Computed values

In3Sn (space group Pm-3m), (111) surface, 8.1 Å film / r2SCAN / mean distance to the nearest neighbour: 3.292 Å / distance between the film's outermost nuclei: 5.574 Å / shortest distance between two atoms: 3.221 Å
Ca2Ga2Se5 (space group P-3m1), on the lattice of Ca2Al2Se5 / HSE06+D3 / mean distance to the nearest neighbour: 2.538 Å / mean distance from the Ga site to its 4 nearest neighbours: 2.471 Å
LiMoOP (space group Pmma, no. 51), +2.4% biaxial (100) strain at constant perpendicular cell length / r2SCAN / mean distance to the nearest neighbour: 2.081 Å / shortest distance from P to its first shell of neighbours: 2.528 Å / longest distance from P to its first shell of neighbours: 2.712 Å
NbO-type NW, +2% biaxial (001) strain at constant perpendicular cell length / r2SCAN / mean distance to the nearest neighbour: 2.064 Å / shortest distance from W to its first shell of neighbours: 2.050 Å / longest distance from W to its first shell of neighbours: 2.091 Å
AlAsBi4In4 (space group R3m, no. 160), at the lattice parameters of In4AlAsSb4 / r2SCAN / mean distance to the nearest neighbour: 2.726 Å / mean distance from the Bi site to its 4 nearest neighbours: 2.797 Å
AuCdSn (space group F-43m, no. 216), at the lattice parameters of AgAuSn / r2SCAN / mean distance to the nearest neighbour: 2.792 Å / mean distance from the Cd site to its 4 nearest neighbours: 2.792 Å
Br5Cs2MoO (space group I4mm, no. 107), (1 0 0) face, t_film = 15.0 Å / HSE06 / mean distance to the nearest neighbour: 2.620 Å / distance between the film's outermost nuclei: 14.95 Å / shortest distance between two atoms: 1.655 Å
Br5Ce2 (space group P2_1/m, no. 11), (0 0 1) face, t_film = 13.4 Å / PBEsol / mean distance to the nearest neighbour: 2.960 Å / distance between the film's outermost nuclei: 11.93 Å / shortest distance between two atoms: 2.913 Å